Calculated properties

crystal  symmetry  functional  remark  high-frequency dielectric constant  index of refraction (n)  n_max − n_min  sub-gap reflectivity R  electronic polarisability [Å³ per formula unit]  highest LO frequency of the IR-active modes [1/cm]
Ba2Nb6O21Te2  C2/m  r²SCAN  has imaginary modes  4.83  2.20  0.128  0.140  61.3  962